Simulation summary

HfO2 (Pca21), F on O's site next to Y on Hf's site / DFT-HSE06 / binding energy of the complex (energy cost of separating the pair) for F_O⁺ + Y_Hf⁰ → (F_O-Y_Hf)⁺ 0.27 eV / binding energy of the complex (energy cost of separating the pair) for F_O⁺ + Y_Hf⁻ → (F_O-Y_Hf)⁰ 0.43 eV / binding energy of the complex (energy cost of separating the pair) for F_O⁻ + Y_Hf⁻ → (F_O-Y_Hf)²⁻ 0.20 eV